MoV2B6 (P6/mmm, no. 191)
functional: r2SCAN
mean interband ε2 from 800 to 2500 nm: 48